Simulation summary

With DFT-r2SCAN, we obtain for a (001)-oriented In$_{2}$Ba$_{3}$O$_{5}$F$_{2}$ surface (I4/mmm) a valence band maximum below the vacuum level of 3.5 eV.
With DFT-r2SCAN, we obtain for LiVO$_{5}$Te (P2$_{1}$2$_{1}$2$_{1}$) (remark: signs depend on the cell's orientation) an electronic part of the linear electro-optic coefficient r$_{41}$ of -0.61 pm/V, an electronic part of the linear electro-optic coefficient r$_{52}$ of -0.56 pm/V and an electronic part of the linear electro-optic coefficient r$_{63}$ of -0.64 pm/V.
With DFT-HSE06, we obtain for GaSiSe (R-3m) a calculated 1L band gap of 2.37 eV.
Calculations on Mn$_{2}$HfPb$_{3}$O$_{9}$ (P-3m1) with SevenNet-l3i5 (machine-learned potential) (remark: without LO-TO splitting) yield a maximum zone-center phonon frequency (no LO-TO splitting) of 766 cm^-1.
Calculations on PdZnInGa (I4mm) with DFT-r2SCAN yield a cell volume per atom of 18 Å³/atom.
With r2SCAN with the gap of HSE06, with independent particles, we obtain for GaCuGeSiAs$_{2}$P$_{2}$ (P1) a max. principal RI (λ = 1550 nm) of 3.58.
With r2SCAN+U, we obtain for NpSrRa$_{2}$O$_{6}$ (P2$_{1}$/c) an avg. Bader vol. (Ra) of 27.9 Å3, an avg. Bader vol. (Sr) of 16.0 Å3, an avg. Bader vol. (Np) of 13.7 Å3 and an avg. Bader vol. (O) of 15.5 Å3.
Calculations on Zn$_{5}$TaZr$_{6}$ (Immm) with DFT-r2SCAN yield a L* value of 79, a CIELAB a* of -1, a CIELAB b* of 0.00 and a CIELAB chroma of 1.
With DFT-HSE06, we obtain for ordered TlIn$_{0.5}$Ga$_{0.5}$Br$_{3}$ (R-3) a calculated lowest direct bandgap of 2.45 eV, a calculated band gap in the presence of spin-orbit coupling of 2.02 eV and a calculated SOC-corrected minimum direct gap of 2.43 eV.
With DFT-r2SCAN, we obtain for SnInMg$_{3}$ (P2$_{1}$/m) a volume-normalized absorption cross section of a small nanosphere in water (400–700 nm) of 5.9 μm²/μm³ and a volume-normalized absorption cross section of a small nanosphere in water (700–1350 nm) of 1.7 μm²/μm³.
Calculations on Ca5P8 (C2/m) (at 300 K) with DFT-r2SCAN yield an a-axis lattice thermal conductivity of a single 100 nm grain of 3.2 W/m-K, a single-grain lattice thermal conductivity κ$_{l}$ (b axis, 100 nm grain) of 3.1 W/m-K and a c-axis κ$_{ph}$ within one 100 nm crystallite of 4.0 W/m-K.
Calculations on LaZn3Ga (I4mm) with DFT-r2SCAN yield a shear modulus of 49.0 GPa, a modulus of elasticity in tension of 122 GPa, a lateral contraction ratio ν of 0.24, a theoretical density of 6.93 g/cm^3, a bulk modulus B of 78.5 GPa and a universal elastic anisotropy index of 0.37.
Calculations on SnMgY$_{2}$ (P4/mmm) with DFT-r2SCAN yield an interband imaginary permittivity ε″ at 3 eV of 14 and an interband imaginary permittivity ε″ at 5 eV of 7.6.
With DFT-r2SCAN, we obtain for Ga$_{2}$VTi$_{3}$ (P-3m1) an interband imaginary permittivity ε″ at 0.5 eV of 20, an interband imaginary permittivity ε″ at 0.75 eV of 29, an interband imaginary permittivity ε″ at 1 eV of 26, an interband imaginary permittivity ε″ at 1.25 eV of 29, an interband imaginary permittivity ε″ at 1.5 eV of 28 and an interband imaginary permittivity ε″ at 2 eV of 25.
Calculations on MgZn2N2 (P-3m1) (at 300 K) with DFT-r2SCAN yield a cubic anharmonic force as a percentage of the harmonic force at classical thermal displacements of 20, a four-phonon percentage of the total scattering rate of heat-carrying phonons of 23 and a coherences' conductivity κ$_{C}$ as a percentage of total lattice thermal conductivity of 14.
With mBEEF, we obtain for Pd$_{3}$Fe$_{4}$ (I4/mmm) an average DOS within approximately ±0.2 eV of the Fermi level of 0.664 states/eV per atom, a spin polarization around the Fermi energy of -61.07 % and a largest atomic spin magnetic moment of 3.150 Bohr magnetons.